Simulation summary

r²SCAN gives Ru2SiB2 (space group I4/mmm, no. 139) a formation energy of -0.5 eV per atom.